r2SCAN+D3(BJ) gives ReS₂Te₂W (space group Cm) a volume of the unit cell of 517.8 Å³ and a number of formula units Z of 4.

r²SCAN predicts that Y5Tl2Al2 (space group Cmce) has a volume of the unit cell of 994.7 Å³ and a number of formula units Z of 4.

PET-OMAD-S (machine-learned potential) gives YSc2In3N6 (space group I4mm) a volume of the unit cell (Z = 4) of 596.6 Å³.

r²SCAN gives tungsten diboride (space group R3̄m) a volume of the unit cell (hexagonal axes, 18 atoms) of 164.3 Å³.

r2SCAN+U+rVV10 gives HfMoI2Br5 (space group P2/c) a volume of the unit cell (Z = 2) of 677.7 Å³.

r²SCAN predicts that Th3Se2S (space group Immm) has a volume of the unit cell of 303.8 Å³, a number of formula units Z of 2 and a volume per atom of 25.32 Å³.

r2SCAN+rVV10 predicts that Br₃I₃LaNaSn (space group P3) has a volume of the unit cell of 340.7 Å³ and a number of atoms in the cell of 9.

GGA-PBEsol predicts that AgZn₂ (space group I4/mcm) has a volume of the unit cell (Z = 4) of 197.6 Å³ and a volume per atom of 16.47 Å³.

r2SCAN+rVV10 gives CdCu₂Se₂SnTe₂ (space group Fmm2) a volume of the unit cell (32 atoms) of 860.5 Å³.

r2SCAN+U predicts that NiO₆RhTa (space group P4₂nm) has a volume of the unit cell (18 atoms) of 194.2 Å³.

PBE+D3(BJ) gives HgI₄Mg (space group P2₁/m) a volume of the unit cell of 478.1 Å³, a number of formula units Z of 2 and a volume per atom of 39.84 Å³.

PET-OMat-S (machine-learned potential) gives perovskite sodium magnesium fluoride (space group Pnma) a volume of the unit cell (20 atoms) of 234.8 Å³.

r²SCAN gives In3IrO6 (space group R-3) a volume of the unit cell (hexagonal axes) of 766.2 Å³, a number of formula units Z of 6 and a volume per atom of 12.77 Å³.

r2SCAN+rVV10 gives NbMo2Se2Te4 (space group P-6m2) a volume of the unit cell of 227.4 Å³ and a number of atoms in the cell of 9.

GGA-PBE predicts that As₆CoGe₆Ni (space group P2₁) has a volume of the unit cell of 542.9 Å³ and a number of formula units Z of 2.

GGA-PBEsol predicts that ordered Sr₀.₅Ca₀.₅Mg₂Ag₄ (space group P4/mmm) has a volume of the unit cell of 282.8 Å³ and a number of atoms in the cell of 14.

PET-OMat-S (machine-learned potential) predicts that MnAlSi (space group Pnma) has a volume of the unit cell of 145.7 Å³, a number of formula units Z of 4 and a volume per atom of 12.14 Å³.

r2SCAN+rVV10 predicts that FeVReO6 (space group P-421m) has a volume of the unit cell of 185.6 Å³, a number of formula units Z of 2 and a volume per atom of 10.31 Å³.

PET-OMat-S (machine-learned potential) gives BaFeSTe (space group Pmm2) (remark: doubtful: it relaxed to a cell whose proportions differ from the given one's by over 8%) a volume of the unit cell of 225.2 Å³ and a number of formula units Z of 2.

r²SCAN gives CuPd₁₂Y₄ (space group Im3̄m) a volume of the unit cell of 587.5 Å³ and a number of formula units Z of 2.

r2SCAN+rVV10 predicts that AsF₁₂Li₂Sb (space group R3̄) has a volume of the unit cell (hexagonal axes) of 553.9 Å³ and a number of atoms in the cell of 48.

GGA-PBE gives monoclinic zinc tungstate a volume of the unit cell (Z = 2) of 137.2 Å³ and a volume per atom of 11.44 Å³.

r²SCAN predicts that AlP (space group P42/mnm) has a volume of the unit cell of 172.0 Å³ and a number of atoms in the cell of 8.

GGA-PBEsol gives Mn5Fe3Co4Sn2Si2 (space group I-42m) a volume of the unit cell (32 atoms) of 374.7 Å³ and a volume per atom of 11.71 Å³.